| Formula | Symmetry | Functional | Remark | Result |
|---|---|---|---|---|
| In4NP2Bi | P3m1 | r2SCAN | - | unit cell volume (8 atoms) 205.2 Å³ |
| Rh₃Ir | Pm3̄m | PET-OMat-S (machine-learned potential) | - | unit cell volume 56.57 Å³; number of atoms in the cell 4; volume per atom 14.14 Å³ |
| Y₄RuNi₃ | P4/mmm | r2SCAN | - | unit cell volume (Z = 1) 153.8 Å³; volume per atom 19.23 Å³ |
| aluminium orthovanadate | Fd3̄m | r2SCAN | - | unit cell volume 525.2 Å³; number of formula units Z 8 |
| SrCoV₃O₈ | R3̄m | PBE+U | - | unit cell volume (hexagonal axes, 39 atoms) 557.7 Å³ |
| Y₃AgZn₂ | P4/mmm | r2SCAN | - | unit cell volume (6 atoms) 138.0 Å³ |
| BaNb5VO16 | Amm2 | PBE+U | - | unit cell volume 621.9 Å³; number of atoms in the cell 46 |
| cubic cadmium(II) selenide | F4̄3m | LAK | - | unit cell volume 243.0 Å³; number of formula units Z 4 |
| CdHg₃Te₄ | R3m | r2SCAN+D3(BJ)-ATM | - | unit cell volume (hexagonal axes) 838.6 Å³; number of formula units Z 3 |
| ordered MgS₀.₂₅Se₀.₂₅Te₀.₅ | R3m | MACE-MPA-0 (machine-learned potential) | - | unit cell volume (hexagonal axes) 711.7 Å³; number of atoms in the cell 24 |
| lanthanum yttriate | P3m1 | RPBE | - | unit cell volume (5 atoms) 78.38 Å³ |
| InB₂P₂As | P3m1 | PET-OMAD-S (machine-learned potential) | - | unit cell volume 96.94 Å³; number of atoms in the cell 6 |
| Ge₂Sb₂SeTe₄ | Cm | PET-OMat-S (machine-learned potential) | - | unit cell volume 563.2 Å³; number of formula units Z 2; volume per atom 31.29 Å³ |
| W₂RuNi₂Si₄ | P3m1 | HSE06 | - | unit cell volume 131.3 Å³; number of atoms in the cell 9 |
| Mg₄Zn₄S₃O₂SeTe₂ | Pmm2 | r2SCAN | - | unit cell volume 334.1 Å³; number of formula units Z 1; volume per atom 20.88 Å³ |
| SnPtS₄ | P3̄m1 | PET-OMAD-S+D3(BJ) (machine-learned potential) | doubtful: it relaxed to a cell whose proportions differ from the given one's by over 8% | unit cell volume (6 atoms) 109.8 Å³ |
| Hf₉W₄As | P6₃/mmc | r2SCAN | - | unit cell volume (28 atoms) 566.4 Å³ |
| Ag₂AlGaS₂Te₂ | C2 | AM05 | - | unit cell volume 408.5 Å³; number of formula units Z 2 |
| 1T-nickel ditelluride | - | PBE | - | unit cell volume (3 atoms) 69.73 Å³ |
| boron nitride | F4̄3m | r2SCAN+D3(BJ)-ATM | - | unit cell volume 46.83 Å³; number of formula units Z 4; volume per atom 5.854 Å³ |
| ordered Mg₀.₇₅Zn₀.₂₅O | Cmmm | PBE | - | unit cell volume 155.8 Å³; number of atoms in the cell 16 |
| Hg₄BeSe₅ | I4̄ | r2SCAN | - | unit cell volume (Z = 2) 528.2 Å³; volume per atom 26.41 Å³ |
| Cd(OH)Cl | P63mc | r2SCAN+D4 | - | unit cell volume (Z = 2) 118.7 Å³ |
| Sr2SI2 | P-3m1 | r2SCAN | - | unit cell volume 192.7 Å³; number of formula units Z 1; volume per atom 38.54 Å³ |